Simulation summary

YAuZn2Al (space group Imm2) by r2SCAN → cell volume (Z = 2) 187.2 Å³